Simulation summary

| compound | symmetry | method | nearest neighbours (H–C) [Å] | nearest neighbours (N–C) [Å] | nearest neighbours (N–Cd) [Å] | nearest neighbours (Cd–Cl) [Å] |
|---|---|---|---|---|---|---|
| C10H8CdCl2N2 | C2/c | r2SCAN+rVV10 | 1.08 | 1.33 | 2.35 | 2.57 |